Calculated properties

According to r2SCAN+D3(BJ), ZrTi2Se6 (P-3m1, trigonal) has a cell volume per atom of 23.0 A^3/atom. According to DFT (r2SCAN), Ni5InAs (P4/mmm, tetragonal) has an ω_p of 2.84 eV, a square root of the mean-square Fermi velocity of 4.78 ×10⁵ m/s, a ρ·λ of 31.3 ×10⁻¹⁶ Ω m², a lowest Drude plasma frequency of 2.67 eV, a maximum Drude plasma frequency of 3.14 eV and a resistivity–mean free path product along the best axis of 24.7 ×10⁻¹⁶ Ω m². At the DFT (r2SCAN) level, YCo3Ge2 (P6/mmm, hexagonal) shows a cell volume per atom of 14.3 A^3/atom. According to DFT (r2SCAN), LiBa2PtO6 (Fm-3m, cubic) has a size of the spin moment per platinum atom with spin-orbit interaction included of 0.72 Bohr magnetons and a size of the spin moment per oxygen atom with spin-orbit interaction included of 0.22 Bohr magnetons. According to r2SCAN+rVV10, NaLi2AcBi2 (P-3m1, trigonal) has a DOS effective mass m_d* of the conduction band of 1.3 mₑ, a N_c at room temperature of 3.9e+19 cm⁻³, a ΔE to next CB of 1.21 eV, a hole effective mass m_p* of 0.30 mₑ, a valence band DOS mass of 0.52 mₑ and an effective valence band density of states (300 K) of 9.5e+18 cm⁻³. At the DFT (LDA) level, SrOs2O6 (P-31m, trigonal) shows a formation energy per atom of -1.88 eV per atom. At the DFT (r2SCAN) level, VRh5In4 (P4/mmm, tetragonal) shows a V_zz(V) of -4.00 ×10²¹ V/m², an asymmetry parameter of the electric field gradient at V of 0.13, an unsigned quadrupole coupling constant (QCC) of V of 5.03 MHz and a max. NQR freq. (V) of 1.08 MHz. At the r2SCAN+rVV10 level, Ca3GeTe4 (Pmn21) shows a VBM-referenced center of mass of the occupied Te 5p partial DOS of -1.68 eV. At the r2SCAN+rVV10 level, C8H12N6NiO2S2 (P2_1/c, monoclinic) shows a cell volume per atom of 11.3 A^3/atom. At the DFT (r2SCAN) level, BiRhTeO6 (P-31c) shows a Pugh's ratio B/G of 2.32, a P-wave velocity V_P of 5.67 km/s, a transverse sound velocity of 2.97 km/s, a mean sound speed of 3.32 km/s, a Debye temperature T_D of 419 K and a glass limit of κ_lat of 1.2 W/m·K. According to DFT (r2SCAN), Sr3Sc2MoO9 (C2/m, monoclinic) has a cell volume per atom of 13.0 A^3/atom. According to hybrid DFT (HSE06), NiMn4O8 (C2/m) has a calculated E_g of 2.73 eV. According to DFT (r2SCAN), MgAl2Si2 (P-3m1, trigonal) (remark: without LO-TO splitting) has a highest phonon wavenumber at q = 0 (without LO–TO splitting) of 388 1/cm. According to DFT (r2SCAN), Tl2AmP4O12 (I-4) has a hull distance of 41 meV atom⁻¹, a crystal binding energy relative to isolated atoms of 5.14 eV per atom, a mass per unit volume of 5.43 g cm⁻³ and a ΔH_f (incl. SOC) of -2.261 eV per atom. According to PET-OMAD-S (machine-learned potential), Ga2AlB3N2P4 (Cm, monoclinic) (+0.75% biaxial strain in the (001) plane) has a wavenumber of the lowest-lying optical phonon at the Brillouin zone centre (negative if imaginary) of 93.12 1/cm. At the DFT (r2SCAN) level, CoRhGa2 (P4/mmm, tetragonal) shows a formation energy per atom of -0.44 eV per atom. At the r2SCAN+rVV10 level, Cs4AsH (C2/c, monoclinic) shows a distance between the nearest cesium and hydrogen atoms of 3.12 Å and a distance between the nearest cesium and arsenic atoms of 3.61 Å. According to GW (G₀W₀@r2SCAN), CaTiTeO6 (P312, trigonal) has a calculated direct band gap of 5.31 eV, a QP weight at the VBM of 0.75, a quasiparticle weight at the conduction band minimum of 0.77, a calculated band gap in the presence of spin-orbit coupling of 4.98 eV and a calculated minimum direct band gap with spin-orbit coupling of 5.30 eV. At the OFR2 level, A15 Mo3Si (Pm-3n) shows an elastic stiffness c33 of 501 GPa, an elastic stiffness c44 of 118 GPa and an elastic stiffness c66 of 118 GPa. Experiment gives it a C44 of 130 GPa (single crystal, nanoindentation). At the r2SCAN with HSE06 band edges level, Zn2SnSiN4 (Pmn21) shows a p-type doping limit above the VBM of 0.79 eV and an n-type pinning energy below the conduction band minimum of 0.17 eV. According to r2SCAN+rVV10 shifted to the HSE06 gap, Pr(HSeO3)(SeO3) (Pca21) has a refractive index along the a axis at 589 nm of 1.92, an index of refraction for b-polarized light (589 nm) of 1.89 and a RI at 589 nm (along c) of 1.86. At the DFT-PBEsol level, NiAs-type AuSn shows an electronic DOS in a window of about ±0.2 eV centered on the Fermi energy of 0.328 states/eV per atom and an average Fermi velocity of 11.51 10⁵ m/s. According to r2SCAN+rVV10, NaLiSnTe2(101) surface (Pnma, orthorhombic) has a specific surface energy of 0.27 J/m². According to DFT-PBEsol, η-AuSn4 (Ccce, orthorhombic) (+0.8% biaxial strain in the (010) plane) (remark: without LO-TO splitting) has a highest phonon wavenumber at q = 0 (without LO–TO splitting) of 139 1/cm. At the DFT (r2SCAN) level, Pd3AgAu4 (I4/mmm, tetragonal) shows an avg. Im ε_inter for λ from 800 to 2500 nm of 35. At the r2SCAN+rVV10 level, BaAmCl6 (R-3, rhombohedral) shows a formation energy per atom of -2.27 eV per atom. At the r2SCAN with HSE06 band edges level, a film of Co on GaSb(001) (remark: this method failed a lab check: a barrier's change between two contacts on one III–V crystal; this method failed a lab check: a barrier's change between two nitrides or other such compounds on Si or Ge) shows a φ_Bn of 0.33 eV and a φ_Bp of 0.21 eV. At the r2SCAN+U level, Ba2VF6 (P21/c) shows a rigidity modulus of 17.8 GPa, a Young's modulus of 46.4 GPa, a Poisson coefficient of 0.30, a mass per unit volume of 4.74 g cm⁻³, a bulk modulus B of 34.1 GPa and a Ranganathan–Ostoja-Starzewski anisotropy index of 1.4. According to DFT (r2SCAN), Ba2Ti3Ta4O18 (P2_1/c, monoclinic) has an electron effective mass m* of 1.80 mₑ. According to DFT (r2SCAN), V3MnRu4 (Pmmm, orthorhombic) has a C44 of 73.2 GPa, a C55 of 122 GPa and a C66 of 117 GPa. According to r2SCAN+rVV10, a CdS(110) [F-43m]/ThNiSn(110) [F-43m] stack has a W_sep of 1.58 J/m², a minimum distance across the interface d_min of 2.31 Å and an interfacial dipole energy of 1.10 eV. At the r2SCAN with HSE06 band edges level, N at the O position in BiTaO4 (Pnna, orthorhombic) (site 8e at 0.08 0.1 0.91) (remark: further charges may be stable) shows a ZPL energy for electron capture by the 0 charge state of 2.90 eV, a Franck–Condon shift for electron capture at charge 0 of 1.19 eV, a mean phonon energy E_ph for capture of an electron by the 0 charge state of 46 meV, a HR factor S, lower limit (e⁻ capture, charge state 0) of 25.8, a classical NMP barrier (e⁻ capture, initial charge state 0) of 0.61 eV and a peak emission energy E_em for electron capture at charge 0 (if radiative) of 1.70 eV.